Q: What does DFT (r2SCAN) give for MgZn3O4 (space group R3m)?
A: The total spin moment per formula unit is 0.00 μB.

Task: estimate the r2SCAN+rVV10 result for Rb2PbCuBr6 (space group C2/c) (remark: the magnetic order is undecided).
Answer: total spin moment per formula unit 0.00 μB

Q: What does DFT (r2SCAN) give for Zr3Ir2C2 (space group R-3m)?
A: The total spin moment per formula unit is 0.00 μB.

Task: estimate the DFT (PBE) result for ZrFe4Si2 (space group P42/mnm) (remark: other calculations of this phase find no net moment).
Answer: total spin moment per formula unit 3.6 μB

Task: estimate the r2SCAN+U+rVV10 result for KBiCuBr6 (space group C2).
Answer: total spin moment per formula unit 0.00 μB

Q: What does DFT (r2SCAN) give for GaO(OH) (space group R3m)?
A: The total spin moment per formula unit is 0.00 μB.

Q: What does DFT (r2SCAN) give for CoNi2Rh (space group Ama2)?
A: The total spin moment per formula unit is 4.6 μB.

Task: estimate the r2SCAN+U+rVV10 result for TmBiTe3 (space group R3m) (remark: 4f moments left out).
Answer: total spin moment per formula unit 0.00 μB

Q: What does r2SCAN+D4 give for SeI3Cl (space group I-43m)?
A: The total spin moment per formula unit is 0.00 μB.

Task: estimate the PBE+U result for Ba4MnCoO6 (space group Cc) (remark: another spin order may be lower).
Answer: total spin moment per formula unit 2.00 μB

Q: What does HSE03 give for MnSiN2 (space group Pna21)?
A: The total spin moment per formula unit is 0.00 μB.

Q: What does r2SCAN+rVV10 give for BaAg2SnS4 (space group I222)?
A: The total spin moment per formula unit is 0.00 μB.

Task: estimate the r2SCAN+rVV10 result for CsLiSiP2 (space group I-4m2).
Answer: total spin moment per formula unit 0.00 μB

Q: What does DFT (r2SCAN) give for Hf2FePt3 (space group R-3m) (remark: another spin order may be lower)?
A: The total spin moment per formula unit is 2.24 μB.

Q: What does rev-vdW-DF2 give for Ca3SnGe2Te6 (space group Pm)?
A: The total spin moment per formula unit is 0.00 μB.

Task: estimate the r2SCAN+rVV10 result for Hg7Cd8RuSe8S8 (space group P1).
Answer: total spin moment per formula unit 0.00 μB

Q: What does DFT (PBEsol) give for CaLaCo2Al4 (space group P21/m)?
A: The total spin moment per formula unit is 0.00 μB.

Task: estimate the PBEsol+SOC result for RhMn3Te8 (space group R-3m).
Answer: total spin moment per formula unit 8.83 μB

Q: What does r2SCAN+rVV10 give for SO2 (space group Aea2)?
A: The total spin moment per formula unit is 0.00 μB.

Task: estimate the DFT (PBEsol) result for MnFe8Ni3 (space group Pmmm) (remark: another spin order may be lower).
Answer: total spin moment per formula unit 25.10 μB

Q: What does r2SCAN+rVV10 give for CdSn2As2 (space group P21)?
A: The total spin moment per formula unit is 0.00 μB.

Q: What does DFT (r2SCAN) give for KBiO3 (space group R-3)?
A: The total spin moment per formula unit is 0.00 μB.

Q: What does DFT (r2SCAN) give for MnRuNiAl (space group F-43m)?
A: The total spin moment per formula unit is 4.06 μB.

Q: What does DFT (PBE) give for Zn2Au2Cr3O12 (space group C2)?
A: The total spin moment per formula unit is 0.00 μB.

Task: estimate the DFT (r2SCAN) result for AcNiGe2Si (space group I4mm).
Answer: total spin moment per formula unit 0.00 μB

Task: estimate the DFT (r2SCAN) result for ScSiB3O8 (space group P21/c).
Answer: total spin moment per formula unit 0.00 μB

Q: What does DFT (r2SCAN) give for Sr3PbS4 (space group I4/mmm)?
A: The total spin moment per formula unit is 0.00 μB.

Task: estimate the DFT (r2SCAN) result for Eu2PBr2 (space group P-3m1) (remark: the magnetic order is undecided).
Answer: total spin moment per formula unit 13.0 μB

Task: estimate the DFT (r2SCAN) result for RuIrSn6 (space group C2/m).
Answer: total spin moment per formula unit 0.00 μB

Task: estimate the DFT (r2SCAN) result for Cu6Be2Si3 (space group Ibam).
Answer: total spin moment per formula unit 0.00 μB

Q: What does r2SCAN+rVV10 give for K2UAsS5 (space group Cmc21)?
A: The total spin moment per formula unit is 0.00 μB.

Q: What does rVV10+U give for Sr2CrO3H (space group Immm) (remark: not the ground state)?
A: The total spin moment per formula unit is 3.00 μB.